crystal; space group; method; remark; mean clamped-ion dielectric constant; zero-frequency electronic refractive index (directional average)
BeCd4MgSe2Te4; C2, monoclinic; PBEsol; doubtful; 7.899; 2.810